orthorhombic Au6InSn in Fmmm by r2SCAN meta-GGA -> unit cell volume (32 atoms) 615.4 Å³
orthorhombic Sm2FeGe4 in Amm2 by DFT (PBEsol) -> unit cell volume 276.1 Å³, number of atoms in the cell 14
tetragonal Na2ZnCdAs2 in P-4m2 by r2SCAN meta-GGA -> unit cell volume 131.3 Å³, number of atoms in the cell 6
orthorhombic CaCdSnGeTe4 in Pmmm by r2SCAN+rVV10 -> unit cell volume (8 atoms) 235.9 Å³, volume per atom 29.49 Å³